Within r2SCAN meta-GGA, CoGa3Sc [Pm-3m] (remark: metallic, and in good metals electrons carry most of the heat) is found to have a bulk over shear modulus of 1.69, a longitudinal sound speed of 5.26 km/s, a transverse sound speed of 3.02 km/s, a mean sound speed of 3.36 km/s, a Debye temperature of 405 K and a minimum lattice thermal conductivity of 1.0 W/(m K).
rock-salt GaTe was studied in r2SCAN meta-GGA (remark: metallic, and in good metals electrons carry most of the heat), where its bulk over shear modulus equals 2.33, its longitudinal sound speed equals 3.60 km/s, its transverse sound speed equals 1.88 km/s, its mean sound speed equals 2.10 km/s, its Debye temperature equals 214 K and its minimum lattice thermal conductivity equals 0.48 W/(m K). Measurements on GaTe (monoclinic, C2/m) find a Debye temperature of 158 K.
As2Mn3SiTi3 [P-62m] was studied in r2SCAN meta-GGA (remark: metallic, and in good metals electrons carry most of the heat), where its bulk over shear modulus equals 1.57, its longitudinal sound speed equals 6.13 km/s, its transverse sound speed equals 3.60 km/s, its mean sound speed equals 3.99 km/s, its Debye temperature equals 485 K and its minimum lattice thermal conductivity equals 1.2 W/(m K).
Within r2SCAN meta-GGA, Ir8Ni3 [C2/m] (remark: metallic, and in good metals electrons carry most of the heat) is found to have a bulk over shear modulus of 1.91, a longitudinal sound speed of 5.34 km/s, a transverse sound speed of 2.96 km/s, a mean sound speed of 3.30 km/s, a Debye temperature of 415 K and a minimum lattice thermal conductivity of 1.1 W/(m K).
Within r2SCAN meta-GGA, V6AlSn [Pm-3] (remark: metallic, and in good metals electrons carry most of the heat) is found to have a bulk over shear modulus of 1.80, a longitudinal sound speed of 5.82 km/s, a transverse sound speed of 3.29 km/s, a mean sound speed of 3.66 km/s, a Debye temperature of 441 K and a minimum lattice thermal conductivity of 1.1 W/(m K).
Within r2SCAN meta-GGA, F5KPd2 [Pnma] is found to have a bulk over shear modulus of 2.44, a longitudinal sound speed of 3.39 km/s, a transverse sound speed of 1.75 km/s, a mean sound speed of 1.96 km/s, a Debye temperature of 235 K and a minimum lattice thermal conductivity of 0.62 W/(m K).
AsBi2Mg6N [Fm-3m] was studied in r2SCAN meta-GGA, where its bulk over shear modulus equals 1.68, its longitudinal sound speed equals 4.61 km/s, its transverse sound speed equals 2.66 km/s, its mean sound speed equals 2.95 km/s, its Debye temperature equals 320 K and its minimum lattice thermal conductivity equals 0.74 W/(m K).
Cu2SSeTeZr [C2/m] was studied in r2SCAN meta-GGA, where its bulk over shear modulus equals 2.03, its longitudinal sound speed equals 3.54 km/s, its transverse sound speed equals 1.93 km/s, its mean sound speed equals 2.15 km/s, its Debye temperature equals 225 K and its minimum lattice thermal conductivity equals 0.51 W/(m K).
Ga4IrLa2Zn3 [P-4m2] was studied in r2SCAN meta-GGA (remark: metallic, and in good metals electrons carry most of the heat), where its bulk over shear modulus equals 2.38, its longitudinal sound speed equals 4.16 km/s, its transverse sound speed equals 2.16 km/s, its mean sound speed equals 2.41 km/s, its Debye temperature equals 268 K and its minimum lattice thermal conductivity equals 0.66 W/(m K).
cubic O3SrZr [Pm-3m] was studied in r2SCAN meta-GGA, where its bulk over shear modulus equals 1.71, its longitudinal sound speed equals 7.50 km/s, its transverse sound speed equals 4.30 km/s, its mean sound speed equals 4.78 km/s, its Debye temperature equals 586 K and its minimum lattice thermal conductivity equals 1.5 W/(m K).
Within r2SCAN meta-GGA, Bi6O12Ta [R-3] (remark: metallic, and in good metals electrons carry most of the heat) is found to have a bulk over shear modulus of 2.49, a longitudinal sound speed of 3.56 km/s, a transverse sound speed of 1.82 km/s, a mean sound speed of 2.04 km/s, a Debye temperature of 244 K and a minimum lattice thermal conductivity of 0.65 W/(m K).
Within r2SCAN meta-GGA, HoCu4Cd [F-43m] (remark: metallic, and in good metals electrons carry most of the heat) is found to have a bulk over shear modulus of 2.12, a longitudinal sound speed of 4.42 km/s, a transverse sound speed of 2.38 km/s, a mean sound speed of 2.65 km/s, a Debye temperature of 320 K and a minimum lattice thermal conductivity of 0.84 W/(m K).
C5H9N2NaO6 [P-1] was studied in r2SCAN+rVV10, where its bulk over shear modulus equals 3.61, its longitudinal sound speed equals 4.23 km/s, its transverse sound speed equals 1.90 km/s, its mean sound speed equals 2.15 km/s, its Debye temperature equals 303 K and its minimum lattice thermal conductivity equals 1.0 W/(m K).
CrLa2O2Se2 [P-1] was studied in r2SCAN meta-GGA, where its bulk over shear modulus equals 2.13, its longitudinal sound speed equals 4.53 km/s, its transverse sound speed equals 2.43 km/s, its mean sound speed equals 2.72 km/s, its Debye temperature equals 297 K and its minimum lattice thermal conductivity equals 0.71 W/(m K).
Within r2SCAN meta-GGA, Ag2Au8Sn [C2/m] (remark: metallic, and in good metals electrons carry most of the heat) is found to have a bulk over shear modulus of 6.16, a longitudinal sound speed of 3.13 km/s, a transverse sound speed of 1.14 km/s, a mean sound speed of 1.30 km/s, a Debye temperature of 148 K and a minimum lattice thermal conductivity of 0.44 W/(m K).
CoPd5Se [P4/mmm] was studied in r2SCAN meta-GGA (remark: metallic, and in good metals electrons carry most of the heat), where its bulk over shear modulus equals 3.04, its longitudinal sound speed equals 4.63 km/s, its transverse sound speed equals 2.22 km/s, its mean sound speed equals 2.49 km/s, its Debye temperature equals 297 K and its minimum lattice thermal conductivity equals 0.81 W/(m K).
Within r2SCAN meta-GGA, B2S4Sr [R-3] is found to have a bulk over shear modulus of 2.70, a longitudinal sound speed of 4.17 km/s, a transverse sound speed of 2.08 km/s, a mean sound speed of 2.33 km/s, a Debye temperature of 245 K and a minimum lattice thermal conductivity of 0.58 W/(m K).
Bi2HfP2Zr3 [P3m1] was studied in r2SCAN meta-GGA (remark: metallic, and in good metals electrons carry most of the heat), where its bulk over shear modulus equals 1.69, its longitudinal sound speed equals 4.80 km/s, its transverse sound speed equals 2.76 km/s, its mean sound speed equals 3.07 km/s, its Debye temperature equals 327 K and its minimum lattice thermal conductivity equals 0.74 W/(m K).
Within r2SCAN meta-GGA, CoNb4C2S4 [P2/m] (remark: metallic, and in good metals electrons carry most of the heat) is found to have a bulk over shear modulus of 1.51, a longitudinal sound speed of 6.43 km/s, a transverse sound speed of 3.82 km/s, a mean sound speed of 4.23 km/s, a Debye temperature of 514 K and a minimum lattice thermal conductivity of 1.3 W/(m K).
Within r2SCAN meta-GGA, Co2Sc2Ti [Immm] (remark: metallic, and in good metals electrons carry most of the heat) is found to have a bulk over shear modulus of 2.90, a longitudinal sound speed of 5.65 km/s, a transverse sound speed of 2.75 km/s, a mean sound speed of 3.09 km/s, a Debye temperature of 362 K and a minimum lattice thermal conductivity of 0.96 W/(m K).
C22H18CdN8O8 [P-1] was studied in r2SCAN+rVV10, where its bulk over shear modulus equals 2.70, its longitudinal sound speed equals 3.94 km/s, its transverse sound speed equals 1.96 km/s, its mean sound speed equals 2.20 km/s, its Debye temperature equals 309 K and its minimum lattice thermal conductivity equals 0.97 W/(m K).
Ge2V [P6222] was studied in r2SCAN meta-GGA (remark: metallic, and in good metals electrons carry most of the heat), where its bulk over shear modulus equals 1.27, its longitudinal sound speed equals 6.28 km/s, its transverse sound speed equals 3.89 km/s, its mean sound speed equals 4.29 km/s, its Debye temperature equals 525 K and its minimum lattice thermal conductivity equals 1.3 W/(m K).
CaLaTe2 [P4/mmm] was studied in r2SCAN+rVV10 (remark: metallic, and in good metals electrons carry most of the heat), where its bulk over shear modulus equals 1.83, its longitudinal sound speed equals 4.03 km/s, its transverse sound speed equals 2.27 km/s, its mean sound speed equals 2.52 km/s, its Debye temperature equals 234 K and its minimum lattice thermal conductivity equals 0.46 W/(m K).
Within r2SCAN+U, Ca2Mn(AsO4)2·2H2O [P21/c] is found to have a bulk over shear modulus of 2.03, a longitudinal sound speed of 5.93 km/s, a transverse sound speed of 3.24 km/s, a mean sound speed of 3.61 km/s, a Debye temperature of 485 K and a minimum lattice thermal conductivity of 1.4 W/(m K).
Within r2SCAN+rVV10, Se2SnTe3Y6 [C2/m] (remark: metallic, and in good metals electrons carry most of the heat) is found to have a bulk over shear modulus of 1.79, a longitudinal sound speed of 4.48 km/s, a transverse sound speed of 2.54 km/s, a mean sound speed of 2.82 km/s, a Debye temperature of 278 K and a minimum lattice thermal conductivity of 0.58 W/(m K).
Within r2SCAN meta-GGA, Ca3Ni2 [Cmmm] (remark: metallic, and in good metals electrons carry most of the heat) is found to have a bulk over shear modulus of 1.66, a longitudinal sound speed of 4.41 km/s, a transverse sound speed of 2.55 km/s, a mean sound speed of 2.83 km/s, a Debye temperature of 286 K and a minimum lattice thermal conductivity of 0.61 W/(m K).
BiSb2Te3Y6 [C2/m] was studied in r2SCAN+rVV10 (remark: metallic, and in good metals electrons carry most of the heat), where its bulk over shear modulus equals 1.72, its longitudinal sound speed equals 4.24 km/s, its transverse sound speed equals 2.43 km/s, its mean sound speed equals 2.70 km/s, its Debye temperature equals 260 K and its minimum lattice thermal conductivity equals 0.53 W/(m K).
Within r2SCAN meta-GGA, AlPd9V2 [P4/mmm] (remark: metallic, and in good metals electrons carry most of the heat) is found to have a bulk over shear modulus of 2.49, a longitudinal sound speed of 5.22 km/s, a transverse sound speed of 2.67 km/s, a mean sound speed of 2.99 km/s, a Debye temperature of 365 K and a minimum lattice thermal conductivity of 0.99 W/(m K).
Bi2MgPd2Zr [I-42d] was studied in r2SCAN meta-GGA (remark: metallic, and in good metals electrons carry most of the heat), where its bulk over shear modulus equals 2.48, its longitudinal sound speed equals 3.98 km/s, its transverse sound speed equals 2.04 km/s, its mean sound speed equals 2.29 km/s, its Debye temperature equals 241 K and its minimum lattice thermal conductivity equals 0.56 W/(m K).
α-FeC2O4·2H2O was studied in r2SCAN+U+rVV10, where its bulk over shear modulus equals 2.11, its longitudinal sound speed equals 4.67 km/s, its transverse sound speed equals 2.52 km/s, its mean sound speed equals 2.81 km/s, its Debye temperature equals 400 K and its minimum lattice thermal conductivity equals 1.2 W/(m K).
Cu2PS3 [Imm2] was studied in r2SCAN meta-GGA (remark: metallic, and in good metals electrons carry most of the heat), where its bulk over shear modulus equals 2.23, its longitudinal sound speed equals 5.58 km/s, its transverse sound speed equals 2.96 km/s, its mean sound speed equals 3.30 km/s, its Debye temperature equals 380 K and its minimum lattice thermal conductivity equals 0.95 W/(m K).
Within r2SCAN+U, FeLaO6SnSr [Pc] is found to have a bulk over shear modulus of 2.08, a longitudinal sound speed of 6.54 km/s, a transverse sound speed of 3.54 km/s, a mean sound speed of 3.95 km/s, a Debye temperature of 503 K and a minimum lattice thermal conductivity of 1.4 W/(m K).